First-principles data

SevenNet-l3i5 (machine-learned potential) predicts that Cs2AlH5 [P4/mmm] has a unit-cell volume (8 atoms) of 162.7 Å³.
PBE+U predicts that VSO3F [P21/c] has a unit cell volume (24 atoms) of 316.1 Å³.
r2SCAN gives LaCuSbF [P4/nmm] a volume of the unit cell (Z = 2) of 157.4 Å³.
PBEsol predicts that Nb2PtNi3 [Pmm2] has a unit-cell volume of 80.47 Å³ and a number of formula units Z of 1.
MACE-MPA-0 (machine-learned potential) gives NaLiTe2 [P63/mmc] a volume of the unit cell of 228.4 Å³ and a number of formula units Z of 2.
PET-OMat-S+D3(BJ) (machine-learned potential) predicts that Na2ThBr5Cl [Cm] has a unit cell volume (Z = 2) of 577.6 Å³.
PBEsol predicts that D019 WIr3 has a cell volume V of 114.4 Å³ and a number of formula units Z of 2.
r2SCAN+rVV10 gives La7In3N2 [Cmmm] a volume of the conventional unit cell of 652.6 Å³ and a number of formula units Z of 2.
r2SCAN predicts that LiAuC2 [P-6m2] has a cell volume V of 64.56 Å³ and a number of atoms in the cell of 4.
r2SCAN gives Ti3Au2C2 [P63mc] a unit cell volume (Z = 2) of 188.2 Å³ and a volume per atom of 13.44 Å³.
SevenNet-l3i5 (machine-learned potential) predicts that Zr2TiMo9 [Immm] has a unit cell volume of 399.8 Å³, a number of atoms in the cell of 24 and a volume per atom of 16.66 Å³.
revTPSS gives Fe2CoSn [F-43m] a unit cell volume of 204.6 Å³ and a number of atoms in the cell of 16.
r2SCAN+U predicts that GaCrO3 [C2/m] has a volume of the unit cell (20 atoms) of 211.6 Å³ and a volume per atom of 10.58 Å³.
PBEsol predicts that SrPdTe [P-6m2] has a volume of the unit cell of 77.61 Å³ and a number of formula units Z of 1.
HSEsol predicts that Ga2TeSe4 [I4/m] has a conventional cell volume (Z = 2) of 356.7 Å³.
EAM (force field) predicts that Al3Fe [Pm-3m] has a cell volume V of 62.18 Å³, a number of atoms in the cell of 4 and a volume per atom of 15.55 Å³.